Simulation summary

formula, symmetry, system, theory, remark, result
O₆PtY₂Zn, P2₁/c, holes, HSE06+SOC, -, Seebeck coefficient α for a doping density of 1e+18/cm³ at 600 K 712 μV/K; Seebeck coefficient α for a doping density of 1e+19/cm³ at 600 K 513 μV/K; Seebeck coefficient α for a doping density of 1e+20/cm³ at 600 K 318 μV/K; Seebeck coefficient α for a doping density of 1e+21/cm³ at 600 K 135 μV/K
strontium borohydride, Pbcn, holes, HSE06+SOC, -, Seebeck coefficient α for a doping density of 1e+18/cm³ at 600 K 682 μV/K; Seebeck coefficient α for a doping density of 1e+19/cm³ at 600 K 485 μV/K; Seebeck coefficient α for a doping density of 1e+20/cm³ at 600 K 294 μV/K; Seebeck coefficient α for a doping density of 1e+21/cm³ at 600 K 134 μV/K
Pb₃SnTe₄, P4/mmm, free carriers (electrons), HSE06+SOC, -, Seebeck coefficient α for a doping density of 1e+18/cm³ at 600 K -51 μV/K; Seebeck coefficient α for a doping density of 1e+19/cm³ at 600 K -132 μV/K; Seebeck coefficient α for a doping density of 1e+20/cm³ at 600 K -95 μV/K
TbO(OH), P21/m, holes, DFT-HSE06, -, Seebeck coefficient α for a doping density of 1e+18/cm³ at 600 K 683 μV/K; Seebeck coefficient α for a doping density of 1e+19/cm³ at 600 K 485 μV/K; Seebeck coefficient α for a doping density of 1e+20/cm³ at 600 K 289 μV/K; Seebeck coefficient α for a doping density of 1e+21/cm³ at 600 K 120 μV/K
Sc2VO4(AsO4), I-4m2, holes, r²SCAN+SOC, -, Seebeck coefficient α for a doping density of 1e+18/cm³ at 600 K 783 μV/K; Seebeck coefficient α for a doping density of 1e+19/cm³ at 600 K 585 μV/K; Seebeck coefficient α for a doping density of 1e+20/cm³ at 600 K 388 μV/K; Seebeck coefficient α for a doping density of 1e+21/cm³ at 600 K 205 μV/K
BaCuS₃Sc, Cmcm, holes, r²SCAN+SOC, "The undoped crystal's own electrons and holes change the coefficient by 10 μV/K or more up to 10¹⁸ per cm³ at 900 K, and the second set's often at heavier doping and lower temperature too. Those values hang on the gap, and on giving electrons and holes the same relaxation time. r2SCAN usually makes a gap too narrow. HSE06 gives these bands a gap of 1.76 eV", Seebeck coefficient α for a doping density of 1e+18/cm³ at 600 K 613 μV/K; Seebeck coefficient α for a doping density of 1e+19/cm³ at 600 K 417 μV/K; Seebeck coefficient α for a doping density of 1e+20/cm³ at 600 K 234 μV/K; Seebeck coefficient α for a doping density of 1e+21/cm³ at 600 K 98 μV/K
NASICON-type O₂₄P₆PbTi₄, -, holes, r²SCAN+SOC, "The holes are so heavy that they may hop rather than move in bands, which the calculation assumes", Seebeck coefficient α for a doping density of 1e+18/cm³ at 600 K 823 μV/K; Seebeck coefficient α for a doping density of 1e+19/cm³ at 600 K 625 μV/K; Seebeck coefficient α for a doping density of 1e+20/cm³ at 600 K 427 μV/K; Seebeck coefficient α for a doping density of 1e+21/cm³ at 600 K 228 μV/K
N₈Si₅Sr₂, Pmn2₁, free carriers (electrons), r²SCAN+SOC, -, Seebeck coefficient α for a doping density of 1e+18/cm³ at 600 K -704 μV/K; Seebeck coefficient α for a doping density of 1e+19/cm³ at 600 K -506 μV/K; Seebeck coefficient α for a doping density of 1e+20/cm³ at 600 K -310 μV/K; Seebeck coefficient α for a doping density of 1e+21/cm³ at 600 K -128 μV/K